| formula | space group | system | experiment | theory | remark | result |
|---|---|---|---|---|---|---|
| ErNiGa2 | Cmcm | - | - | r2SCAN | - | single-axis rms displacement u_rms (Er, 0 K) 0.033 Å; single-axis rms displacement u_rms (Ni, 0 K) 0.043 Å; single-axis rms displacement u_rms (Ga, 0 K) 0.042 Å |
| Sn6Co5Au | P-3m1 | - | - | PET-OMat-S (machine-learned potential) | - | E_form -0.06 eV atom⁻¹ |
| Pb2Rb2AsP | P3m1 | - | - | r2SCAN+rVV10 | - | centre of gravity of the occupied As 4s states with respect to the top of the valence band -9.98 eV; 4p orbital population per As atom (occupied states) 3.8; centre of gravity of the occupied As 4p states with respect to the top of the valence band -1.90 eV; 3p orbital population per P atom (occupied states) 3.9; centre of gravity of the occupied P 3p states with respect to the top of the valence band -2.01 eV |
| Ga2MnTeO8 | Cmmm | at a temperature of 300 K | - | r2SCAN+U | - | median speed of heat-carrying phonons along the lowest-κ direction 2.8 km/s; median heat-carrier lifetime in the least thermally conductive direction 9.7 ps |
| InY3Li4S8 | R-3m | - | - | r2SCAN | - | E_hull 28 meV/atom; atomisation energy per atom 4.64 eV atom⁻¹; volumetric mass density 3.45 g/cm³ |
| CaAu4Si | Cmcm | - | - | r2SCAN | - | ⟨q_Bader⟩(Ca) 1.46 e; ⟨q_Bader⟩(Au) -0.55 e; ⟨q_Bader⟩(Si) 0.73 e |
| Rb2AgVSe4 | Ibam | - | - | r2SCAN+rVV10 | - | incompressibility 22 GPa |
| GaNb5Si2 | I4/mcm | - | - | r2SCAN | - | 4d orbital population per Nb atom (occupied states) 4.3; EF-referenced center of mass of the occupied Nb 4d partial DOS -2.16 eV; 4s orbital population per Ga atom (occupied states) 1.0; EF-referenced center of mass of the occupied Ga 4s partial DOS -7.24 eV; 4p orbital population per Ga atom (occupied states) 2.3; EF-referenced center of mass of the occupied Ga 4p partial DOS -3.17 eV |
| Li3MnP2O8 | C2/c | - | - | r2SCAN+U | - | mean atomic volume 9.9 Å³ per atom |
| Al2La2CaO7 | I4/mmm | - | - | HSE06 | - | magnetic moment 0.00 μB per atom |
| amorphous As29Sb20Te51 | - | - | - | r2SCAN+rVV10 | a learned potential made the glass; its conductivities tend to be high | Cahill-Pohl minimum thermal conductivity at 300 K 0.25 W m⁻¹ K⁻¹; Cahill-Pohl minimum thermal conductivity at high temperature 0.25 W m⁻¹ K⁻¹; longitudinal acoustic velocity 2.26 km/s; transverse sound velocity vt 1.20 km/s |
| Al4CuCa2Ge2 | I4/mmm | - | - | r2SCAN | - | reflectance at 450 nm 57 %; reflectance at 550 nm 49 %; reflectance at 633 nm 48 %; reflectance at 650 nm 47 % |
| SrTeS3 | Pna21 | - | - | r2SCAN+rVV10 | without LO-TO splitting | highest-frequency Γ mode without LO–TO splitting 369 cm-1 |
| Sc3Ni4As4 | Immm | - | - | r2SCAN | - | 4p orbital population per As atom (occupied states) 3.9; EF-referenced center of mass of the occupied As 4p partial DOS -4.64 eV |
| PtRhMo2 | Pmm2 | - | - | PBEsol+SOC | - | ρa(300 K) 9.1 micro-ohm cm; ρb(300 K) 11 micro-ohm cm; ρc(300 K) 14 micro-ohm cm |
| NiAs-type SnAu | - | - | density 11.74 g/cm³ (δ, NiAs type) | r2SCAN | - | volumetric mass density 11.39 g/cm³; energy relative to competing phases -33 meV/atom; atomisation energy per atom 3.47 eV atom⁻¹; density of states at the Fermi energy 0.32 per eV per atom |
| AlGaCu4La2 | P-3m1 | - | - | r2SCAN | - | shortest Cu–Al bond length 2.49 Å; shortest Cu–Ga bond length 2.49 Å; shortest La–Cu bond length 2.98 Å |
| SrCaZnIn | F-43m | - | - | r2SCAN | - | rigidity modulus 19.2 GPa; elastic modulus (E) 48.2 GPa; Poisson ratio 0.26; volumetric mass density 4.39 g/cm³; K 33.4 GPa; universal anisotropy factor AU 1.7 |
| non-crystalline Si48C24B17N11 (2.721 g/cc) | - | - | - | r2SCAN+rVV10 | a learned potential made the glass; this method failed its lab check; its conductivities tend to be low | AF thermal conductivity at 600 K 1.23 W m⁻¹ K⁻¹ |
| Ga3PtPdBa | Cmcm | - | - | r2SCAN | - | reflectance trough wavelength 630 nm; R at the reflectance dip 51 % |
| Mg2La6ON | Fm-3m | - | - | r2SCAN+rVV10 | - | DOS at EF 0.78 per eV per atom |
| Ti(0001) grown on LaRh2(111) | - | - | - | r2SCAN+rVV10 | - | work of separation per unit area 3.33 J/m2; closest atomic contact across the interface 2.34 Å; work function of Ti minus that of LaRh2 1.53 eV |
| NpInCuSe3 | Cmcm | - | - | r2SCAN+rVV10 | - | modulus of the Np atomic spin moment with SO coupling 2.93 Bohr magnetons |
| Hf3VPd12 | P4/mmm | - | - | r2SCAN | - | DOS at EF 0.18 per eV per atom |
| FeLiTe2 | P-3m1 | - | - | r2SCAN | - | E_form -0.41 eV atom⁻¹ |
| NpBeBa2S5 | Cmc21 | - | - | r2SCAN+rVV10 | - | modulus of the Np atomic spin moment with SO coupling 2.73 Bohr magnetons |
| CuCo2NbTi | Pmc21 | - | - | PBEsol | - | DOS near EF (about ±0.4 eV) 0.863 states/eV per atom; G_VRH 66.23 GPa; E_VRH 178.1 GPa; maximum zone-centre vibrational frequency of the computational cell 306.8 cm-1; Poisson's ratio (Hill) 0.345; longitudinal acoustic velocity (polycrystalline average) 5.874 km/s |
| P6/mmm NdGa2(0001) on P-3m1 HfS2(0001) | - | - | - | r2SCAN+rVV10 | - | closest atomic contact across the interface 2.67 Å; interfacial dipole -1.59 eV |
| HfAuN | I4/mmm | - | - | r2SCAN | - | L* value 71; CIELAB a* 5; CIELAB b* 10; chroma C* 12 |
| 4H-SiC | - | migration of the He interstitial, charge state 0 | - | r2SCAN | this method missed its lab check | migration barrier in the (0 0 1) plane 2.15 eV |
| C15H12N4O | P-1 | - | - | r2SCAN+rVV10 | - | main component Vzz of the EFG tensor at O 16.6 ×10²¹ V/m²; O quadrupolar asymmetry parameter ηQ 0.55; absolute value of the nuclear quadrupole coupling constant of oxygen 10.3 MHz; highest nuclear quadrupole resonance frequency of oxygen 2.93 MHz |
| PrCd(100)/In2S3(001) | - | - | - | r2SCAN+rVV10 with HSE06 band edges | this method failed a lab check: a barrier's change between two metals on one substrate; 4f levels left out | barrier height ΦBn -0.34 eV; barrier height ΦBp 2.27 eV |